First-principles data

According to DFT-r2SCAN, monoclinic intermetallic Au8Zn2Mg (C2/m) has a volume of the conventional unit cell of 370.4 Å³ and a number of atoms in the cell of 22.

According to DFT (LDA), cubic lithium tantalum selenide (Li3TaSe4) (P-43m) has a volume of the conventional unit cell of 224.7 Å³, a number of atoms in the cell of 8 and a volume per atom of 28.09 Å³.

According to DFT-r2SCAN, trigonal Mg3Ti3O2N4 (P-3m1) has a volume of the conventional unit cell of 114.2 Å³ and a number of formula units Z of 1.

At the PET-OMat-S (machine-learned potential) level, orthorhombic silver iron tin selenide (Ag2FeSnSe4) (Pmn2_1) (remark: not the ground state) shows a volume of the conventional unit cell of 430.4 Å³ and a number of atoms in the cell of 16.

According to DFT-r2SCAN, tetragonal titanium vanadium carbide (TiVC) (I-42d) has a volume of the conventional unit cell (24 atoms) of 288.0 Å³ and a volume per atom of 12.00 Å³.

According to DFT-r2SCAN, CaHf3N5 (Cmcm) has a volume of the conventional unit cell of 460.8 Å³ and a number of atoms in the cell of 36.

According to DFT-r2SCAN, monoclinic intermetallic Ba5Au4 (P2_1/c) has a volume of the conventional unit cell (Z = 2) of 649.8 Å³.

At the DFT-r2SCAN level, cubic ordered EuCd0.5Zn0.5 (Fm-3m) shows a volume of the conventional unit cell (16 atoms) of 446.2 Å³ and a volume per atom of 27.89 Å³.

According to r2SCAN+rVV10, monoclinic strontium tin sulfide (SrSn3S4) (Pm) has a volume of the conventional unit cell of 199.1 Å³, a number of formula units Z of 1 and a volume per atom of 24.89 Å³.

According to vdW-DF-cx, tetragonal zirconium niobium nitride (ZrNbN) (P4/nmm) has a volume of the conventional unit cell of 85.49 Å³ and a number of formula units Z of 2.

At the r2SCAN+U level, rhombohedral WTeO6 (R-3) shows a volume of the conventional unit cell (hexagonal axes) of 291.6 Å³, a number of formula units Z of 3 and a volume per atom of 12.15 Å³.

At the vdW-DF3-opt1 level, TaSi5C6 (P3m1) shows a volume of the conventional unit cell of 132.9 Å³, a number of formula units Z of 1 and a volume per atom of 11.07 Å³.

At the SCAN level, HfPd3 (Pm-3m) shows a volume of the conventional unit cell (4 atoms) of 61.84 Å³ and a volume per atom of 15.46 Å³.

At the r2SCAN+rVV10 level, cubic titanium fluoride (TiF2) (Fm-3m) shows a volume of the conventional unit cell of 133.7 Å³, a number of formula units Z of 4 and a volume per atom of 11.14 Å³.

At the DFT-r2SCAN level, hexagonal intermetallic Sr2NiCu (P6_3/mmc) shows a volume of the conventional unit cell of 239.8 Å³ and a number of formula units Z of 2.

At the Stillinger-Weber (force field) level, Cd2HgSe2Te (Cm) shows a volume of the conventional unit cell of 357.1 Å³, a number of formula units Z of 2 and a volume per atom of 29.76 Å³.

At the BLYP level, CoPdB (Ima2) shows a volume of the conventional unit cell (Z = 4) of 134.7 Å³.

At the DFT-r2SCAN level, triclinic FeGa2SeS3 (P1) shows a volume of the conventional unit cell of 153.9 Å³, a number of atoms in the cell of 7 and a volume per atom of 21.98 Å³.

At the r2SCAN+rVV10 level, rhombohedral YIn(BO3)2 (R-3) shows a volume of the conventional unit cell (hexagonal axes) of 332.7 Å³ and a number of atoms in the cell of 30.

According to DFT-PBEsol, tetragonal strontium cobalt tin germanide (SrCoSn2Ge) (I4mm) has a volume of the conventional unit cell (10 atoms) of 218.7 Å³.

According to r2SCAN+U, monoclinic thallium manganese fluoride (TlMnF4) (C2/c) has a volume of the conventional unit cell (24 atoms) of 362.9 Å³ and a volume per atom of 15.12 Å³.

At the r2SCAN+rVV10 level, orthorhombic intermetallic Na2PdPtIn (Imm2) shows a volume of the conventional unit cell (Z = 2) of 211.3 Å³ and a volume per atom of 21.13 Å³.

At the DFT-HSE06 level, rhombohedral aluminum gallium fluoride (AlGaF6) (R-3) shows a volume of the conventional unit cell (hexagonal axes) of 281.6 Å³ and a number of formula units Z of 3.

At the AM05 level, hexagonal calcium rhodium indium germanide (CaRh3InGe) (P-6m2) shows a volume of the conventional unit cell of 109.9 Å³ and a number of atoms in the cell of 6.